Computed values

Crystal & Space group & System & Method & Remark & Result \\
\hline
trigonal GaCr2 (01-11) & #164 & - & r²SCAN+rVV10 & - & surface energy 1.8 J/m2 \\
LaScIn2N4 & C2/m & - & DFT (r2SCAN) & - & directionally averaged hole effective mass (harmonic mean) 0.621 m_e \\
monoclinic TcLa2LiO6 & #14 & - & DFT (r2SCAN) & - & conduction-band density-of-states effective mass 2.6 m_e; effective conduction band density of states (300 K) 1e+20 cm⁻³; spacing of the two lowest conduction bands in the spin channel of the CBM 0.00 eV; energy separation to the opposite-spin conduction band minimum 0.78 eV; hole mass 5.7 m_e; valence-band density-of-states effective mass 6.3 m_e \\
AlBNP & Pmc21 & neutral B-on-Al antisite, 64-atom cell, from the pure elements & hybrid DFT (HSE06) & doubtful: it includes the strain energy of another functional's geometry & formation enthalpy 2.0 eV \\
monoclinic C7H16NPSi & #11 & - & r²SCAN+rVV10 & - & average volume per atom 10 A^3/atom \\
HfSi/AlAs(001) metal-semiconductor junction & - & - & DFT (r2SCAN) & - & interfacial energy 1.17 J/m2 \\
monoclinic VSiO3 & #15 & at 300 K & r²SCAN+U & - & 100 × F_cubic/F_harmonic at classical thermal displacements 13; percent of heat-carrying phonon scattering due to four-phonon processes 3; percentage of lattice thermal conductivity from wave-like tunnelling 2 \\
V2Ru3Ga & P4/mmm & - & DFT (r2SCAN) & - & magnetic transition temperature from mean-field theory (MFT) 118 K; Curie-Weiss temperature θCW 118 K \\
orthorhombic IrCoZr2La & #63 & - & MACE-MPA-0 (machine-learned potential) & - & bulk modulus K 102 GPa \\
tetragonal Tb2Ge2O7 & #92 & - & DFT (r2SCAN) & - & effective hole mass parallel to the ab plane 9.0 m_e; c-axis hole effective mass 18 m_e \\
tetragonal Cu3RuLa4 & #123 & - & DFT (r2SCAN) & - & avg. Bader charge (La) 1.21 e; avg. Bader charge (Ru) -1.46 e; avg. Bader charge (Cu) -1.12 e \\
hexagonal InIrMg2 & #194 & - & DFT (r2SCAN) & - & absolute value of eQV_zz/h at the indium nucleus 584 MHz; frequency of the uppermost In NQR line 97.4 MHz \\
Ti3Fe5 & P4/mmm & - & DFT (r2SCAN) & - & product of resistivity and electron mean free path along the least favourable axis 11.6 ×10⁻¹⁶ Ω m²; spin polarisation of the current 3 % \\
C13H13AgN6O4 & P-1 & - & r²SCAN+rVV10 & - & distance to the convex hull 372 meV/atom; cohesive energy Ec 4.78 eV per atom; theoretical density 2.02 g cm⁻³ \\
orthorhombic Al5Ag2Ba & #71 & - & DFT (r2SCAN) & - & product of resistivity and electron mean free path along the least favourable axis 24.9 ×10⁻¹⁶ Ω m² \\
cubic Tl3LiF6 & #225 & - & DFT (r2SCAN) & - & CBM effective mass 3.10 m_e \\
orthorhombic Ag3BaF6 & #65 & - & DFT (r2SCAN) & - & distance to the convex hull 57 meV/atom; cohesive energy Ec 3.66 eV per atom; theoretical density 5.27 g cm⁻³ \\
monoclinic InPd2As (210) & #14 & - & DFT (r2SCAN) & - & vacuum work function 4.5 eV \\
orthorhombic Co2MgLa5 & #71 & - & DFT (r2SCAN) & - & CIE 1976 lightness 80; CIELAB red-green coordinate a* 1; CIELAB b* 0.00; CIELAB chroma C* 1 \\
rhombohedral RuCoF6 & #148 & - & r²SCAN+U & without LO-TO splitting & highest optical phonon frequency at Γ 615 cm⁻¹ \\
orthorhombic CrEr2S4 & #29 & - & DFT (r2SCAN) & - & antiferromagnetic ordering temperature in the absence of 4f moments 105 K; molecular-field ordering temperature without the contribution of the 4f moments 338 K; Curie–Weiss temperature excluding 4f moments 316 K; energy width of the spin-wave spectrum 80 meV; maximum spin-wave velocity 4.9 km/s; minimum magnon velocity v_min 0.98 km/s \\
Ba5Ru2O10 & P63/mmc & - & DFT (r2SCAN) & - & avg. spin mag. moment per Ru (own + induced) 2.85 μ_B \\
amorphous Ge8Sb22S70 & - & - & r²SCAN with HSE06's shift & a learned potential made the glass & index of refraction at 1550 nm 2.447 \\
tetragonal CrScO4 & #141 & no spin & DFT (PBEsol) & - & DOS within ~0.4 eV of EF 0.759 states/eV per atom; ΔE vs. ferromagnetic start 156.9 meV per Cr atom \\